Calculations on a dilute Mn impurity in NbRuP (space group Pnma) with r²SCAN (remark: it replaces Nb) yield a heat of solution ΔH_sol at the solubility limit of 0.33 eV, a volume change ΔV of -1.3 Å³ per solute atom and an impurity magnetic moment of 3.7 μB.
Calculations on a dilute Mg impurity in Ti7TaC8 (space group Fm-3m) with r²SCAN (remark: it replaces Ti) yield a heat of solution ΔH_sol at the solubility limit of 2.01 eV and a volume change ΔV of 2.2 Å³ per solute atom.
With r²SCAN, we obtain for a dilute Bi impurity in DyRu2Si2 (space group I4/mmm) (remark: it replaces Si) a heat of solution ΔH_sol at the solubility limit of 1.34 eV and a volume change ΔV of 12.5 Å³ per solute atom.
Calculations on a dilute V impurity in hexagonal Sb2Te with r²SCAN+rVV10 (remark: it replaces Sb) yield a heat of solution ΔH_sol at the solubility limit of 0.07 eV, a volume change ΔV of -14.9 Å³ per solute atom and an impurity magnetic moment of 2.5 μB.
With r²SCAN, we obtain for a dilute P impurity in beta1-Cu3Al (space group Fm-3m) (remark: it replaces Al) a heat of solution ΔH_sol at the solubility limit of 1.27 eV and a volume change ΔV of -0.1 Å³ per solute atom.
With r²SCAN, we obtain for a dilute Mo impurity in WRu7 (space group P-6m2) (remark: it replaces W) a heat of solution ΔH_sol at the solubility limit of -0.01 eV and a volume change ΔV of -0.4 Å³ per solute atom.
Calculations on a dilute Al impurity in Cu3AsS4 (space group P-43m) with r²SCAN (remark: it replaces As) yield a heat of solution ΔH_sol at the solubility limit of -0.31 eV and a volume change ΔV of -3.3 Å³ per solute atom.
Calculations on a dilute Cu impurity in YPd5Al2 (space group I4/mmm) with r²SCAN (remark: it replaces Al) yield a heat of solution ΔH_sol at the solubility limit of 0.16 eV and a volume change ΔV of -2.2 Å³ per solute atom.